First-principles data

GaSCl (space group P21/m, monoclinic) | PET-MAD-S 1.6+D3(BJ) (machine-learned potential) | total-energy difference E − E_R3m 27.33 meV/atom